Calculations on ThPtSn (space group F-43m) with r2SCAN yield a density ρ of 11.54 g/cc, a signed distance to the hull of all other phases (positive above) of -111 meV per atom and an atomisation energy per atom of 6.11 eV atom⁻¹.
Calculations on chalcopyrite MgSiAs2 (space group I-42d) with r2SCAN yield a lowest optical phonon frequency at Γ (imaginary shown as negative) of 85.87 cm^-1, an average high-frequency dielectric constant of 8.695 and a directionally averaged long-wavelength refractive index of 2.949.
Calculations on a NbRh contact to AlGaAs2 (001) with r2SCAN yield an energy per unit interface area of 0.63 J m-2.
Calculations on Ag2PbMnF8 (space group P2/m) with r2SCAN+U yield a mean Bader charge on silver atoms of 0.85 e, a mean Bader charge on lead atoms of 1.64 e, a mean Bader charge on manganese atoms of 2.24 e and a mean Bader charge on fluorine atoms of -0.70 e.
Calculations on SnSb2Te4 (space group R-3m) with HSE06 + SOC yield a Seebeck coefficient at zero doping and T = 300 K of 7 uV/K, a Seebeck coefficient at zero doping and T = 600 K of 81 uV/K and a Seebeck coefficient at zero doping and T = 900 K of 84 uV/K.
With r2SCAN+rVV10, we obtain for V2MoS6 (space group C2/m) a Drude plasma frequency of 1.14 eV, a Fermi-surface rms average of vF of 1.81 ×10⁵ m/s, a resistivity–mean free path product (ρλ) of 76.6 ×10⁻¹⁶ Ω m², an ωp,min of 0.57 eV, a largest principal plasma frequency of 1.64 eV and an electrical resistivity times electron mean free path (ρ·λ) for transport along the best axis of 40.1 ×10⁻¹⁶ Ω m².
With MACE-MPA-0 (machine-learned potential), we obtain for Ni6Te3Se (space group R3) (on the lattice of Pd6Te3Se) (remark: without LO-TO splitting) a maximum zone-center phonon frequency (no LO-TO splitting) of 183 cm^-1.
Calculations on Ca2MnCu3Ge4 (space group P-4m2) with r2SCAN yield a ρ × λ (worst axis) of 29.6 ×10⁻¹⁶ Ω m² and a spin polarization P of the electric current of 28 %.
With HISS, we obtain for a neutral vacant mercury site (next to 2 Se and 2 Te) in Hg3SSeTe (space group Imm2) (30-atom cell) a calculated largest spacing between adjacent energy levels near the Fermi level of 0.854 eV and a calculated energy gap between occupied and unoccupied states of 0.854 eV.
Calculations on the 119Sn Mössbauer effect in La5RhSn2 (space group Pbam) with r2SCAN yield a Sn isomer shift relative to CaSnO3 or SnO2 of 1.86 mm/s, a tin quadrupole splitting Δ of -0.41 mm/s, an electric field gradient Vzz at Sn of 4.89 ×10²¹ V/m² and a tin electric field gradient (EFG) asymmetry parameter of 0.32.
Calculations on a vacant mercury site in HgCdTe2 (space group P3m1) (in the growth that favours it most) with r2SCAN+rVV10 with HSE06 band edges (remark: further charges may be stable) yield a defect formation energy at the valence band maximum (q = +3) of 1.86 eV, a defect formation energy at the valence band maximum (q = +2) of 1.44 eV, a defect formation energy at the valence band maximum (q = 0) of 1.27 eV and a defect formation energy at the valence band maximum (q = -2) of 1.81 eV.
Calculations on Al3Te2 (space group R-3m) with r2SCAN yield an elastic stiffness c33 of 95.39 GPa, an elastic stiffness c44 of 35.84 GPa, a Poisson's ratio from the Hill-averaged bulk and shear moduli of 0.260, a longitudinal sound velocity vl (polycrystalline) of 4.439 km s⁻¹, an isotropic aggregate VS of 2.529 km s⁻¹ and a ΘD (elastic) of 289.1 K.
Calculations on CdZnS2 (space group Cm) with r2SCAN yield a Kurtz–Perry effective second-harmonic generation coefficient dKP of 10.9 pm/V, a largest second-harmonic generation d coefficient for all-parallel polarisations of 16.4 pm/V and a Miller coefficient of 0.119 pm/V.
With r2SCAN+rVV10, we obtain for Li2Cu2HfTe4 (space group C2/m) a mean atomic volume of 23.5 Å^3/atom.
With PBEsol, we obtain for CdMn2TiO6 (space group R3) a lowest optical phonon frequency at Γ (imaginary shown as negative) of 115.4 cm^-1.
With r2SCAN with HSE06 band edges, we obtain for In vacancy in LiInMo3O8 (space group P3m1) (in the growth that favours it most) a defect formation energy at the valence band maximum (q = -3) of 7.79 eV.